Calculated properties

Formula & Space group & Theory & Result \\
\hline
stannite copper manganese tin sulfide & I$\bar{4}$2m & r2SCAN meta-GGA & Cu 3d electron count per atom (filled states) 9.7; barycentre of the filled part of the Cu 3d band referenced to the valence band edge E$_v$ -1.83 eV; Mn 3d electron count per atom (filled states) 5.3; barycentre of the filled part of the Mn 3d band referenced to the valence band edge E$_v$ -3.20 eV; Sn 5s electron count per atom (filled states) 1.2; barycentre of the filled part of the Sn 5s band referenced to the valence band edge E$_v$ -9.14 eV \\
Ga$_4$Ni$_6$Y & P$\bar{6}$m2 & r2SCAN meta-GGA & Ga 4p electron count per atom (filled states) 2.5; band center ε_4p − E$_F$ of occupied Ga states -3.59 eV \\
Rh$_4$ScSn$_3$ & I4/mmm & r2SCAN meta-GGA & Sc 3d electron count per atom (filled states) 1.8; band center ε_3d − E$_F$ of occupied Sc states -3.02 eV; Rh 4d electron count per atom (filled states) 8.5; band center ε_4d − E$_F$ of occupied Rh states -2.98 eV; Sn 5s electron count per atom (filled states) 1.3; band center ε_5s − E$_F$ of occupied Sn states -8.90 eV \\
Cl$_6$CsTlZr & P$\bar{3}$1c & r2SCAN+rVV10 & Cs 5p electron count per atom (filled states) 6.0; barycentre of the filled part of the Cs 5p band referenced to the valence band edge E$_v$ -6.16 eV; Tl 6s electron count per atom (filled states) 2.0; barycentre of the filled part of the Tl 6s band referenced to the valence band edge E$_v$ -2.53 eV; Tl 6p electron count per atom (filled states) 0.7; Zr 4d electron count per atom (filled states) 2.4 \\
Ag$_2$Ba$_4$O & P2$_1$/m & r2SCAN meta-GGA & Ba 5p electron count per atom (filled states) 5.9; band center ε_5p − E$_F$ of occupied Ba states -14.36 eV; Ag 4d electron count per atom (filled states) 9.9; band center ε_4d − E$_F$ of occupied Ag states -4.89 eV; O 2p electron count per atom (filled states) 5.3; band center ε_2p − E$_F$ of occupied O states -3.96 eV \\
Ag$_6$Cu$_6$S$_{12}$Sb$_4$Se & I$\bar{4}$3m & r2SCAN meta-GGA & Sb 5p electron count per atom (filled states) 2.6; Se 4p electron count per atom (filled states) 5.0; band center ε_4p − E$_F$ of occupied Se states -3.23 eV; S 3p electron count per atom (filled states) 4.8; band center ε_3p − E$_F$ of occupied S states -3.65 eV \\
Bi$_2$GeLa$_5$ & Pnma & r2SCAN+rVV10 & La 5d electron count per atom (filled states) 2.1; band center ε_5d − E$_F$ of occupied La states -1.71 eV; La 4f electron count per atom (filled states) 0.1; band center ε_4f − E$_F$ of occupied La states -1.42 eV; Ge 4s electron count per atom (filled states) 1.3; band center ε_4s − E$_F$ of occupied Ge states -7.93 eV \\
C$_5$H$_6$AgClN$_4$O$_6$ & P$\bar{1}$ & r2SCAN+rVV10 & Ag 4d electron count per atom (filled states) 9.8; barycentre of the filled part of the Ag 4d band referenced to the valence band edge E$_v$ -2.03 eV; C 2p electron count per atom (filled states) 2.3; barycentre of the filled part of the C 2p band referenced to the valence band edge E$_v$ -5.93 eV; O 2p electron count per atom (filled states) 4.7; barycentre of the filled part of the O 2p band referenced to the valence band edge E$_v$ -4.32 eV \\
Nb$_2$Pt$_3$S$_8$ & Pbam & r2SCAN meta-GGA & Pt 5d electron count per atom (filled states) 8.5; barycentre of the filled part of the Pt 5d band referenced to the valence band edge E$_v$ -3.51 eV; Nb 4d electron count per atom (filled states) 3.9; S 3p electron count per atom (filled states) 4.4; barycentre of the filled part of the S 3p band referenced to the valence band edge E$_v$ -3.33 eV \\
Hf$_6$MnPt$_2$ & Amm2 & r2SCAN meta-GGA & Hf 5d electron count per atom (filled states) 3.0; band center ε_5d − E$_F$ of occupied Hf states -2.06 eV; Mn 3d electron count per atom (filled states) 6.0; band center ε_3d − E$_F$ of occupied Mn states -1.69 eV; Pt 5d electron count per atom (filled states) 8.8; band center ε_5d − E$_F$ of occupied Pt states -4.07 eV \\
strontium manganite & C2/m & r2SCAN+U & Mn 3d electron count per atom (filled states) 4.8; barycentre of the filled part of the Mn 3d band referenced to the valence band edge E$_v$ -3.51 eV; O 2p electron count per atom (filled states) 5.0; barycentre of the filled part of the O 2p band referenced to the valence band edge E$_v$ -2.14 eV \\
Sc3CoSb2 & Pnma & r2SCAN meta-GGA & Sb 5p electron count per atom (filled states) 4.0; band center ε_5p − E$_F$ of occupied Sb states -3.54 eV \\
BaF$_{10}$Sn$_2$ & C2/c & r2SCAN meta-GGA & Ba 5p electron count per atom (filled states) 6.0; barycentre of the filled part of the Ba 5p band referenced to the valence band edge E$_v$ -8.15 eV; Sn 5s electron count per atom (filled states) 0.5; barycentre of the filled part of the Sn 5s band referenced to the valence band edge E$_v$ -5.33 eV; Sn 5p electron count per atom (filled states) 0.7; barycentre of the filled part of the Sn 5p band referenced to the valence band edge E$_v$ -2.88 eV \\
HfSc$_2$Zn$_5$ & I4/mmm & r2SCAN meta-GGA & Sc 3d electron count per atom (filled states) 2.2; band center ε_3d − E$_F$ of occupied Sc states -1.75 eV; Hf 5d electron count per atom (filled states) 4.0; band center ε_5d − E$_F$ of occupied Hf states -2.42 eV; Zn 3d electron count per atom (filled states) 9.9; band center ε_3d − E$_F$ of occupied Zn states -7.66 eV \\
Al$_2$CrCuRh$_4$ & P4/mmm & r2SCAN meta-GGA & Al 3p electron count per atom (filled states) 2.1; band center ε_3p − E$_F$ of occupied Al states -3.85 eV \\
Ag$_2$FeI$_4$ & I$\bar{4}$2m & r2SCAN+U+rVV10 & Ag 4d electron count per atom (filled states) 9.9; barycentre of the filled part of the Ag 4d band referenced to the valence band edge E$_v$ -2.75 eV; Fe 3d electron count per atom (filled states) 6.3; barycentre of the filled part of the Fe 3d band referenced to the valence band edge E$_v$ -4.31 eV; I 5p electron count per atom (filled states) 5.5; barycentre of the filled part of the I 5p band referenced to the valence band edge E$_v$ -2.15 eV \\
Au$_5$Mg$_4$Sb & P4/mmm & r2SCAN meta-GGA & Au 5d electron count per atom (filled states) 9.8; band center ε_5d − E$_F$ of occupied Au states -4.99 eV; Sb 5s electron count per atom (filled states) 1.9; band center ε_5s − E$_F$ of occupied Sb states -9.17 eV; Sb 5p electron count per atom (filled states) 3.5; band center ε_5p − E$_F$ of occupied Sb states -3.70 eV \\
AgMg$_2$N & Cmcm & r2SCAN meta-GGA & Ag 4d electron count per atom (filled states) 9.9; band center ε_4d − E$_F$ of occupied Ag states -5.09 eV; N 2p electron count per atom (filled states) 5.0; band center ε_2p − E$_F$ of occupied N states -3.09 eV \\
Ag$_4$In$_6$Sr & P$\bar{6}$m2 & r2SCAN meta-GGA & Ag 4d electron count per atom (filled states) 9.8; band center ε_4d − E$_F$ of occupied Ag states -5.48 eV; In 5s electron count per atom (filled states) 1.3; band center ε_5s − E$_F$ of occupied In states -5.44 eV; In 5p electron count per atom (filled states) 2.2; band center ε_5p − E$_F$ of occupied In states -3.30 eV \\
Au$_{11}$Sc$_3$ & Immm & r2SCAN meta-GGA & Sc 3d electron count per atom (filled states) 1.8; band center ε_3d − E$_F$ of occupied Sc states -2.79 eV; Au 5d electron count per atom (filled states) 9.7; band center ε_5d − E$_F$ of occupied Au states -4.65 eV \\
AuF$_6$O$_3$Ru$_2$ & Cm & r2SCAN meta-GGA & F 2p electron count per atom (filled states) 5.5; barycentre of the filled part of the F 2p band referenced to the valence band edge E$_v$ -4.25 eV \\
AlCr$_8$V$_3$ & P3m1 & r2SCAN meta-GGA & V 3d electron count per atom (filled states) 3.8; band center ε_3d − E$_F$ of occupied V states -1.71 eV; Cr 3d electron count per atom (filled states) 5.2; band center ε_3d − E$_F$ of occupied Cr states -2.11 eV; Al 3p electron count per atom (filled states) 2.4; band center ε_3p − E$_F$ of occupied Al states -3.31 eV \\
MnNiRb$_2$Se$_4$ & Fddd & r2SCAN+rVV10 & Rb 4p electron count per atom (filled states) 6.0; band center ε_4p − E$_F$ of occupied Rb states -10.87 eV; Ni 3d electron count per atom (filled states) 8.5; band center ε_3d − E$_F$ of occupied Ni states -2.44 eV; Mn 3d electron count per atom (filled states) 5.4; band center ε_3d − E$_F$ of occupied Mn states -2.80 eV \\
C4H10N12O2 & Cc & r2SCAN+rVV10 & N 2p electron count per atom (filled states) 3.4; barycentre of the filled part of the N 2p band referenced to the valence band edge E$_v$ -4.79 eV \\
C$_3$Cl$_2$La$_3$ & P2$_1$/c & r2SCAN meta-GGA & La 5d electron count per atom (filled states) 1.8; band center ε_5d − E$_F$ of occupied La states -3.42 eV; La 4f electron count per atom (filled states) 0.2; band center ε_4f − E$_F$ of occupied La states -2.73 eV; C 2p electron count per atom (filled states) 3.0; band center ε_2p − E$_F$ of occupied C states -4.23 eV \\
Ge$_2$Pt$_4$Y$_3$ & C2/m & r2SCAN meta-GGA & Ge 4p electron count per atom (filled states) 3.0; band center ε_4p − E$_F$ of occupied Ge states -3.59 eV \\
dichloroquinacridone & P$\bar{1}$ & r2SCAN+rVV10 & N 2p electron count per atom (filled states) 3.5; barycentre of the filled part of the N 2p band referenced to the valence band edge E$_v$ -6.64 eV; Cl 3p electron count per atom (filled states) 5.1; barycentre of the filled part of the Cl 3p band referenced to the valence band edge E$_v$ -3.84 eV \\
Ca$_2$Rh$_4$Sn$_3$Zn & P$\bar{4}$m2 & r2SCAN meta-GGA & Sn 5p electron count per atom (filled states) 2.9; band center ε_5p − E$_F$ of occupied Sn states -3.18 eV \\
AuPd$_4$Sn & C2/m & r2SCAN meta-GGA & Sn 5p electron count per atom (filled states) 2.5; band center ε_5p − E$_F$ of occupied Sn states -4.29 eV \\
Ga$_2$MnSc & Cmcm & r2SCAN meta-GGA & Sc 3d electron count per atom (filled states) 1.9; band center ε_3d − E$_F$ of occupied Sc states -1.75 eV; Mn 3d electron count per atom (filled states) 5.6; band center ε_3d − E$_F$ of occupied Mn states -2.90 eV; Ga 4s electron count per atom (filled states) 1.2; band center ε_4s − E$_F$ of occupied Ga states -6.79 eV \\
La$_5$SiSn$_2$ & Pbam & r2SCAN meta-GGA & La 5d electron count per atom (filled states) 2.1; band center ε_5d − E$_F$ of occupied La states -1.50 eV; La 4f electron count per atom (filled states) 0.1; band center ε_4f − E$_F$ of occupied La states -1.15 eV; Sn 5s electron count per atom (filled states) 1.4; band center ε_5s − E$_F$ of occupied Sn states -6.82 eV \\
BaCaRhGa & R3m & r2SCAN+rVV10 & Ba 5p electron count per atom (filled states) 6.0; band center ε_5p − E$_F$ of occupied Ba states -14.21 eV; Rh 4d electron count per atom (filled states) 8.7; band center ε_4d − E$_F$ of occupied Rh states -2.37 eV; Ga 4s electron count per atom (filled states) 1.5; band center ε_4s − E$_F$ of occupied Ga states -6.65 eV \\